Computed values

Ti4B2S3 in P-6m2, No. 187 was studied in r2SCAN, where its total spin moment equals 0.00 μB/formula unit.
MgI2O8 in P-1, No. 2 was studied in r2SCAN, where its total spin moment equals 0.00 μB/formula unit.
La2SnSi (lanthanum tin silicide) in P21/m, No. 11 was studied in r2SCAN, where its total spin moment equals 0.00 μB/formula unit.
Within r2SCAN, V4W4SnSi3 (vanadium tungsten tin silicide) in P-43m, No. 215 (remark: another spin order may be lower) is found to have a total spin moment of 4.47 μB/formula unit.
Within HSE06, ZnSn2Te (zinc tin telluride) in R3m, No. 160 is found to have a total spin moment of 0.00 μB/formula unit.
Within r2SCAN, intermetallic Ti6AuIn in Pm-3, No. 200 is found to have a total spin moment of 0.00 μB/formula unit.
AgSi2P3 in Cc, No. 9 was studied in r2SCAN, where its total spin moment equals 0.00 μB/formula unit.
Within r2SCAN, Ni3Sb2S2 in C2/m, No. 12 is found to have a total spin moment of 0.00 μB/formula unit.
Within r²SCAN+rVV10, CuCoSc2O6 (copper cobalt scandium oxide) in R3, No. 146 is found to have a total spin moment of 2.0 μB/formula unit.
Within HSE06, Fr2MnI4Cl2 in I4/mmm (remark: another spin order may be lower) is found to have a total spin moment of 3.00 μB/formula unit.
LiAu2F8 (lithium gold fluoride) in C2/m, No. 12 was studied in r²SCAN+rVV10, where its total spin moment equals 0.00 μB/formula unit.
Within r²SCAN+D4, LiNbF6 (lithium niobium fluoride) in R-3, No. 148 is found to have a total spin moment of 0.00 μB/formula unit.
Within r2SCAN, FePd3PtNi3 in P-4m2 (remark: another spin order may be lower) is found to have a total spin moment of 6.51 μB/formula unit.
Within r2SCAN, Gd3PuB24 in P4/mmm is found to have a total spin moment of 0.00 μB/formula unit.
Sn2VS3Te3 in P3m1, No. 156 was studied in rev-vdW-DF2 (remark: another spin order may be lower), where its total spin moment equals 1.32 μB/formula unit.
MnZn5O6 (manganese zinc oxide) in P3m1, No. 156 was studied in PBE (remark: another spin order may be lower), where its total spin moment equals 4.90 μB/formula unit.